First-principles data

Ti2GaGe3 [Amm2, orthorhombic] / r²SCAN / volume of the conventional unit cell (Z = 2): 190.4 Å³ / volume per atom: 15.86 Å³
Ba4TeSI2 [Cmmm, orthorhombic] / PET-OMAD-S (machine-learned potential) / volume of the conventional unit cell (Z = 2): 602.0 Å³
Ti4C2SnPb [P2/m] / r²SCAN+SOC / volume of the conventional unit cell (Z = 1): 122.9 Å³
UTaO5 [Pbcm] / r²SCAN+U / volume of the conventional unit cell: 394.2 Å³ / number of atoms in the cell: 28 / volume per atom: 14.08 Å³
Rb2Ge2S5 [C2/c, monoclinic] / r²SCAN+rVV10 / volume of the conventional unit cell (Z = 8): 2046 Å³
Y3CdTe4 [Pm-3m, cubic] / GGA-PBE / volume of the conventional unit cell (8 atoms): 239.4 Å³
MnAg3In2 [Pm, monoclinic] / GGA-PBEsol / volume of the conventional unit cell (Z = 1): 107.2 Å³
NiAsSe [P213, cubic] / GGA-PBE / volume of the conventional unit cell: 203.1 Å³ / number of formula units Z: 4
TiMnCo4Si2 [P4/nmm, tetragonal] / SevenNet-0 (machine-learned potential) / volume of the conventional unit cell: 181.9 Å³ / number of atoms in the cell: 16 / volume per atom: 11.37 Å³
LiTa12O12 [P4/mmm, tetragonal] / GGA-PBEsol / volume of the conventional unit cell (25 atoms): 298.0 Å³ / volume per atom: 11.92 Å³
TaCo6Ge6 [P6/mmm, hexagonal] / GGA-PBE / volume of the conventional unit cell: 169.7 Å³ / number of atoms in the cell: 13
W2HfS4Se2 [Cm, monoclinic] / PBE+D3(BJ) / volume of the conventional unit cell (18 atoms): 348.8 Å³